Simulation summary

SevenNet-l3i5 (machine-learned potential) predicts that Ca2AgMg (Amm2) has an enthalpy of formation of -0.2 eV per atom.
r2SCAN gives Sc3Hf2Si4 (P41212) an enthalpy of formation of -0.8 eV per atom.
r2SCAN gives SrMgAg2Al2 (P-3m1) an enthalpy of formation of -0.2 eV per atom.
r2SCAN gives Nb2Pd3 (I4/mmm) an enthalpy of formation of -0.3 eV per atom.
r2SCAN predicts that MgPdCuGa (F-43m) has an enthalpy of formation of -0.4 eV per atom.
r²SCAN+U gives perovskite InCrO3 an enthalpy of formation of -2.1 eV per atom.
r2SCAN gives Sr2BiCmO6 (P21/c) an enthalpy of formation of -2.6 eV per atom.
r2SCAN predicts that Ag3InAl2Se6 (I-4) has an enthalpy of formation of -0.7 eV per atom.
r2SCAN gives Li2NpZr2S6 (C2/m) an enthalpy of formation of -1.8 eV per atom.
PBEsol predicts that Cs2SnGeI6 (R3m) (2:2 superlattice) has an enthalpy of formation of -1.1 eV per atom.
r2SCAN gives YInO2 (R3m) an enthalpy of formation of -2.5 eV per atom.
r2SCAN gives Ti2VGa (Fm-3m) an enthalpy of formation of -0.3 eV per atom.
r2SCAN predicts that Cs2Ca2TeO6 (C2/m) has an enthalpy of formation of -2.2 eV per atom.
r2SCAN predicts that La2ZnO4 (Cmce) has an enthalpy of formation of -3.0 eV per atom.
r2SCAN gives ZrPtCuIn (F-43m) an enthalpy of formation of -0.7 eV per atom.
r2SCAN gives CdSnAsBi (I212121) an enthalpy of formation of 0.0 eV per atom.